Computed values

compound	space group	functional	remark	result
AgGaPb₂S₄	Pmn2₁, no. 31	r²SCAN	-	ΔEf -0.57 eV/atom
BaO₁₀Pa₄	I4/mmm, no. 139	r²SCAN	-	Js 0.095 T; spin polarization at the Fermi level 62 %
GeSc₄Te₄	C2/m, no. 12	r2SCAN with spin–orbit coupling	The undoped crystal's own electrons and holes change the coefficient by 10 μV/K or more up to 10²⁰ per cm³ at 300 K, up to 10²⁰ at 600 K and up to 10²⁰ at 900 K, and the second set's often at heavier doping and lower temperature too. Those values, of which some even have their sign reversed, hang on the overlap, and on giving electrons and holes the same relaxation time. r2SCAN can close a real gap. HSE06 gives these bands no gap	σ/τ (undoped, best-conducting axis, 300 K) 43 ×10¹⁸ per Ω m s; σ/τ (undoped, best-conducting axis, 600 K) 45 ×10¹⁸ per Ω m s; σ/τ (undoped, best-conducting axis, 900 K) 49 ×10¹⁸ per Ω m s; undoped σ/τ along the second-best conducting axis at 300 K 42 ×10¹⁸ per Ω m s; undoped σ/τ along the second-best conducting axis at 600 K 44 ×10¹⁸ per Ω m s; undoped σ/τ along the second-best conducting axis at 900 K 46 ×10¹⁸ per Ω m s
F₄K₂Mn	Fmmm, no. 69	HSE	-	magnetic moment per atom 0.00 μB per atom